HfCr5Ga2 (P-4m2) | MACE-MPA-0 (machine-learned potential) | lowest q = 0 optical phonon frequency ν_opt (minus sign if imaginary): 105.6 1/cm